First-principles data

We ran r2SCAN meta-GGA on Ba3YRhO6 (R-3c) and found that its electron Frohlich coupling is 3.97, its electron polaron binding is 200 meV and its mean longitudinal polar phonon is 48 meV. When an As-on-Ga antisite in Ga8SbAs7 (F-43m, No. 216) (reduced coordinates (0.13, 0.13, 0.13), position 16e) is calculated with r²SCAN with HSE06 band edges (remark: further charges may be stable), the emission width at 300 K (hole capture at charge 0) is 0.19 eV. We ran r²SCAN+rVV10 on MnTa4S10 (R3m, No. 160) and found that its magnetic moment is 0.14 μB/atom. When Ca2PtGe2 (P4/mbm, No. 127) is calculated with r2SCAN meta-GGA, the mean interband ε2 from 800 to 2500 nm is 11. We ran r2SCAN meta-GGA on Y8P3SeS4 (R-3m, No. 166) and found that its bulk modulus is 91 GPa. When the CoAl(110)/Al-terminated aluminium diboride-structured AlB2(10−14) interface is calculated with r²SCAN+rVV10, the work of separation is 3.10 J/m², the work of adhesion (at most twice the metal's surface energy) is 3.10 J/m², the contact angle is 81 degrees and the spacing is 1.73 Å. When O at an interstitial site next to a Mg dopant on a Si site in β-Si3N4 (P6_3/m, No. 176) is calculated with HSE06 hybrid DFT (remark: Mg_Si–O_i(+1) can rearrange into a lower defect; Mg_Si–O_i can rearrange into a lower defect; shallow levels aren't counted), the highest stable charge is 1 e. We ran r2SCAN meta-GGA on Ag6Zn6Bi (Immm, No. 71) and found that its resistivity times mean free path along worst axis is 23.5 ×10⁻¹⁶ Ω m². We ran r²SCAN with HSE06 band edges on a Zr dopant on an Er site in zircon-type ErPO4 and found that its zero phonon line (hole capture at charge 0) is 5.26 eV, its relaxation energy (hole capture at charge 0) is 0.90 eV, its mean phonon energy (hole capture at charge 0) is 96 meV, its lower bound on the Huang Rhys factor (hole capture at charge 0) is 9.3, its classical barrier to nonradiative capture (hole capture at charge 0) is 5.29 eV and its emission peak if radiative (hole capture at charge 0) is 4.36 eV. When YMg11Au (C2/m, No. 12) is calculated with r2SCAN meta-GGA, the wavelength (dip in reflectance) is 600 nm and the reflectance (dip in reflectance) is 73 %. We ran HSE06 hybrid DFT on TlNiSO4 (P2_1/m, No. 11) and found that its sizes of the largest moments within atomic spheres (Ni) is 1.06 μB. When rock-salt CaO (Fm-3m, No. 225) (shear strain of +5.4% between the [110] and [001] directions) is calculated with PBEsol+D3(BJ), the lowest optical phonon at the zone centre (negative if imaginary) is 286.6 cm⁻¹, the mean electronic relative permittivity is 3.896 and the long-wavelength refractive index (mean over directions) is 1.974. As measured, unstrained CaO (cubic, Fm-3m) has a refractive index of 1.83 (at 589 nm, light microscopy). As measured, unstrained CaO (rocksalt, Fm-3m) has an electronic permittivity of 3.33.